r2SCAN meta-GGA predicts that Cd4ZnSTe4 (#160) (remark: without LO-TO splitting) has a highest optical phonon frequency at Γ of 270 cm-1.